| Compound | Symmetry | Theory | Result |
|---|---|---|---|
| MnSc2Se2S2 | Cm | r²SCAN | pressure coefficient of the highest-frequency mode 5.6 cm-1/GPa; −∂ln ν/∂ln V for the topmost phonon mode 1.03; lowest Grüneisen parameter among modes from 50 cm-1 upward 0.6; K 61 GPa |
| V4AgGaC2 | P-6m2 | r²SCAN | ⟨ε_2^inter⟩ (800–2500 nm) 40 |
| ZrTaAg | P4/nmm | r²SCAN | zirconium electric field gradient (V_zz) 1.39 ×10²¹ V/m²; EFG asymmetry parameter η at the Zr site 0.00; magnitude of e²qQ/h at the Zr site 5.92 MHz; highest pure quadrupole resonance frequency of zirconium 1.78 MHz; tantalum electric field gradient (V_zz) 15.3 ×10²¹ V/m²; EFG asymmetry parameter η at the Ta site 0.00 |
| Mg2TeS | I-42d | r2SCAN+rVV10 | shear modulus 16 GPa; elastic modulus (E) 44 GPa |